DFT results

Formula	Space group	Method	Result
trigonal Na2ThAs2	P-3m1	GGA-PBEsol	unit cell volume 129.2 Å³; number of formula units Z 1
BaSr2Pb2Nb4O15	P3m1	r²SCAN	unit cell volume 328.7 Å³; number of formula units Z 1
Na2Cu(CO3)(SO4)	P21/m	r²SCAN	unit cell volume 305.8 Å³; number of formula units Z 2
monoclinic ordered In0.5Ga0.25Al0.25Sb0.25P0.75	Pm	r²SCAN	unit cell volume (8 atoms) 199.7 Å³
tetragonal V4GaSi	P4/mmm	SevenNet-l3i5 (machine-learned potential)	unit cell volume (6 atoms) 81.46 Å³
rhombohedral cesium lead tribromide (CsPbBr3)	R-3c	r²SCAN	unit cell volume (hexagonal axes) 1229 Å³; number of formula units Z 6; volume per atom 40.98 Å³
tetragonal ordered Mg0.5Cd0.5GeP2	I-4	PET-OMat-S (machine-learned potential)	unit cell volume 364.8 Å³; number of atoms in the cell 16
tetragonal Hg3ZnAu8O16	P-4m2	r²SCAN+rVV10	unit cell volume 420.6 Å³; number of formula units Z 1
cubic aluminum (Al)	Pa-3	PET-OMAD-S (machine-learned potential)	unit cell volume 135.0 Å³; number of atoms in the cell 8; volume per atom 16.87 Å³
orthorhombic ferrous sulfite (FeSO3)	Pnma	r²SCAN+U	unit cell volume 226.2 Å³; number of formula units Z 4; volume per atom 11.31 Å³
monoclinic BaAl4Se7	C2/c	GGA-PBEsol	unit cell volume 1364 Å³; number of formula units Z 4
orthorhombic ZnBeS2	Pmc21	r²SCAN	unit cell volume (8 atoms) 135.0 Å³; volume per atom 16.88 Å³
monoclinic zinc molybdate (ZnMoO4)	P2/c	r²SCAN+D4	unit cell volume (Z = 2) 129.6 Å³
trigonal GaAlNBi	P3m1	PET-MAD-S 1.6 (machine-learned potential)	unit cell volume (4 atoms) 79.06 Å³
rhombohedral NaMgBi	R-3m	PET-MAD-S 1.6 (machine-learned potential)	unit cell volume (hexagonal axes, Z = 6) 544.5 Å³; volume per atom 30.25 Å³
USi2	Cmmm	PET-OMat-S (machine-learned potential)	unit cell volume 197.5 Å³; number of atoms in the cell 12
orthorhombic K2PdS2	Immm	HSE	unit cell volume 244.1 Å³; number of formula units Z 2
trigonal Ta3Ru2CN4	P3m1	GGA-PBEsol	unit cell volume (10 atoms) 104.9 Å³
orthorhombic strontium orthosilicate (Sr2SiO4)	Fddd	GGA-PBEsol	unit cell volume 834.7 Å³; number of atoms in the cell 56
monoclinic Zn3SbTe2	Cc	r²SCAN+rVV10	unit cell volume (Z = 4) 666.5 Å³; volume per atom 27.77 Å³
trigonal lanthanum yttrium oxide (LaYO3)	P-3m1	GGA-PBEsol	unit cell volume 146.1 Å³; number of atoms in the cell 10; volume per atom 14.61 Å³
tetragonal ZrNbTi2Ge2	I4mm	HISS	unit cell volume (Z = 2) 202.6 Å³
tetragonal Pb4MgS3Se2	I4mm	optB88-vdW	unit cell volume (Z = 2) 553.2 Å³
CaNi2O4	I41/amd	r²SCAN+U	unit cell volume (28 atoms) 316.1 Å³
tetragonal Ba2NiGa7	P-4m2	r²SCAN	unit cell volume 215.2 Å³; number of formula units Z 1
PoSbBr	P3m1	rev-vdW-DF2	unit cell volume 101.5 Å³; number of formula units Z 1
orthorhombic CoPdZrSi2	F222	MS-B86bl	unit cell volume 289.6 Å³; number of formula units Z 4
rhombohedral Ti3Ag3Co2	R-3m	GGA-PBEsol	unit cell volume (hexagonal axes, 24 atoms) 349.5 Å³; volume per atom 14.56 Å³
tetragonal Cs2CrVBr6	I4/mmm	r²SCAN+U+rVV10	unit cell volume (Z = 2) 609.2 Å³; volume per atom 30.46 Å³
orthorhombic ordered Sc0.25In0.5Al0.25N	Cmmm	SevenNet-0 (machine-learned potential)	unit cell volume 187.0 Å³; number of atoms in the cell 16
monoclinic W3VSe2Te6	Pm	rev-vdW-DF2	unit cell volume (12 atoms) 301.3 Å³
Rb2InBr5	P4/mmm	PET-MAD-S 1.6 (machine-learned potential)	unit cell volume (8 atoms) 309.8 Å³